Simulation summary

When CaIn2 (space group P63/mmc) is calculated with r²SCAN, the net spin moment is 0.00 μB/atom. When C2H6Cd (space group P2_1/c) is calculated with r²SCAN+rVV10 shifted to the HSE06 gap, the n∞ is 1.80, the high-frequency relative permittivity is 3.22, the RI at 589 nm is 1.84, the long-wavelength birefringence is 0.142, the birefringence at 589 nm is 0.168 and the Abbe number is 24. We ran SevenNet-l3i5 (machine-learned potential) on ordered Ge0.3Si0.7 (space group Imm2) (+0.5% uniaxial strain parallel to [010]) and found that its softest optical mode frequency at q = 0 (negative if unstable) is 74.28 cm^-1. We ran r²SCAN+rVV10 shifted to the HSE06 gap on BaYMnTe4 (barium yttrium manganese telluride) (space group P2_1/m) and found that its calculated onset energy in excess of the band gap Eg is 0.00 eV, its optical absorption edge at 10 μm⁻¹ (direct transitions only) is 0.64 eV and its theoretical maximum power conversion efficiency of a 0.5 μm thick solar cell from direct absorption is 18.3 %. We ran r²SCAN on Sr3Au2Al9 intermetallic (space group Immm) and found that its reflectance at 450 nm is 59 %, its reflectance at 550 nm is 58 %, its reflectance at 633 nm is 59 % and its reflectance at 650 nm is 59 %. We ran r²SCAN+U+rVV10 on MnSbF2 (space group R-3m) and found that its absorptive part of the interband relative permittivity at 0.5 eV is 0.02, its absorptive part of the interband relative permittivity at 0.75 eV is 0.01, its absorptive part of the interband relative permittivity at 1 eV is 0.00, its absorptive part of the interband relative permittivity at 1.25 eV is 0.00, its absorptive part of the interband relative permittivity at 1.5 eV is 0.00 and its absorptive part of the interband relative permittivity at 2 eV is 4.1. We ran r²SCAN+rVV10 on amorphous As6Te7Se87 (remark: a learned potential made the glass; its conductivities tend to be high) and found that its Cahill-Pohl minimum thermal conductivity at room temperature is 0.23 W m-1 K-1, its Cahill minimum lattice thermal conductivity κ_min at high temperature is 0.23 W m-1 K-1, its longitudinal sound velocity vl is 1.97 km s⁻¹ and its shear wave velocity is 1.06 km s⁻¹. We ran HSE06 on HgCdO2 (space group C2/m) and found that its high-frequency relative permittivity is 4.62, its refractive index is 2.15, its birefringence is 0.340, its reflectance R (hν < Eg) is 0.133 and its optical polarizability is 8.46 Å³ per formula unit.